| Compound | Functional | Remark | φBn [eV] | φBp [eV] |
|---|---|---|---|---|
| PdSi on GaP(110) | r2SCAN with HSE06 band edges | this method failed a lab check: a barrier's change between two contacts on one III–V crystal; this method failed a lab check: a barrier's change between two nitrides or other such compounds on Si or Ge | 1.38 | 0.85 |